* chalcopyrite ZnSiP2 (space group I-42d), -3% uniaxial strain along [110]: GGA-PBEsol lowest optical phonon at the zone centre (negative if imaginary) 98.52 cm⁻¹
* Sr4OCl6 (strontium oxychloride) (space group P63mc): r²SCAN (remark: signs depend on the cell's orientation) second-harmonic coefficient (d33) 0.18 pm/V, second-harmonic coefficient (d31) -0.05 pm/V
* RbMnAuTe2 (space group Cmme): HSE06 calculated band gap 2.41 eV
* Li5CoF8 (space group Cmmm): r2SCAN+U electrons per atom (filled shells, Co 3d) 7.0, band centre from the valence band top (filled shells, Co 3d) -1.67 eV, electrons per atom (filled shells, F 2p) 5.7, band centre from the valence band top (filled shells, F 2p) -2.48 eV
* orthorhombic magnesium metasilicate perovskite, Cl atom occupying an O lattice site, Wyckoff 4c, x = 0.47, y = 0.25, z = 0.6: r2SCAN with HSE06 band edges unpaired electrons (charge +1) 0.00, unpaired electrons (charge 0) 1
* Mg17In12 (space group I-43m): r²SCAN states at the Fermi level 0.37 per eV per atom
* Ni2Rh2O5 (space group P1): r2SCAN+U volume 10.0 Å³ per atom
* CsYMnS3 (space group Cmcm): r2SCAN+rVV10 distance to the next valence band of its spin 0.00 eV
* Sn4Ge3Si3 (space group R3m): r²SCAN density of states within about 0.4 eV of the Fermi level 0.128 states/eV per atom
* KCa2NpBr8 (space group P2/m): r2SCAN+rVV10 electron density of states mass 18 m_e, effective density of conduction states at 300 K 1.9e+21 per cm³, distance to the next conduction band of its spin 0.10 eV, hole mass 46 m_e, hole density of states mass 11 m_e, effective density of valence states at 300 K 9.6e+20 per cm³
* AgNiCl4 (space group P2/m): r2SCAN+U+rVV10 volume 21.6 Å³ per atom
* Al4CO4 (space group Cmc21): HSE06 (remark: doubtful) hole mass (harmonic mean over directions) 5.348 m_e
* CsCl-type YbZn: PBEsol+SOC highest phonon energy 17 meV
* Bi3In5S12 (space group C2/m), n-type carriers: r2SCAN+SOC highest power factor over relaxation time (300 K) 6.7 ×10¹⁰ W/(m K² s), highest power factor over relaxation time (600 K) 12 ×10¹⁰ W/(m K² s), highest power factor over relaxation time (900 K) 16 ×10¹⁰ W/(m K² s)
* NaPO3NH3 (monosodium phosphoramidate) (space group P63): r²SCAN electrons per atom (filled shells, H 1s) 0.5, band centre from the valence band top (filled shells, H 1s) -6.83 eV
* beta-silicon nitride, O interstitial complexed with an O interstitial: PBE0 (remark: O_i–O_i can rearrange into a lower defect) transition level above valence band (0/-1) 2.35 eV, transition level above valence band (-1/-2) 2.89 eV